First-principles data

Q: What does r²SCAN give for the interface of Si on Si0.75Ge0.25(001) (remark: the alloy is an ordered stand-in)?
A: The valence band lineup (Si measured from Si0.75Ge0.25) is -0.06 eV and the conduction band lineup (Si measured from Si0.75Ge0.25) is -0.06 eV.